Computed values

amorphous Ge23Se58Te19; r2SCAN with HSE06's shift (remark: a learned potential made the glass); refractive index at 1550 nm 2.847
amorphous As50Se50; r2SCAN with HSE06's shift (remark: a learned potential made the glass); refractive index at 1550 nm 3.058
melt-quenched amorphous Se$_{0.44}$Te$_{0.35}$Ge$_{0.21}$; r2SCAN with HSE06's shift (remark: a learned potential made the glass); refractive index at 1550 nm 3.123
amorphous In6Se94; r2SCAN with HSE06's shift (remark: a learned potential made the glass); refractive index at 1550 nm 2.732
melt-quenched amorphous S$_{0.64}$Ge$_{0.26}$Se$_{0.1}$; r2SCAN with HSE06's shift (remark: a learned potential made the glass); refractive index at 1550 nm 2.068
melt-quenched amorphous Ge$_{0.49}$Te$_{0.3}$Sb$_{0.21}$; r2SCAN with HSE06's shift (remark: a learned potential made the glass); refractive index at 1550 nm 5.076